## hexagonal La2O3 in P-3m1, Cr substitutional on La
r²SCAN with HSE06 band edges results
number of unpaired spins in charge state +3: 0.00
number of unpaired spins in charge state +2: 1
number of unpaired spins in charge state +1: 2
number of unpaired spins in charge state 0: 3
number of unpaired spins in charge state -1: 4
number of unpaired spins in charge state -2: 5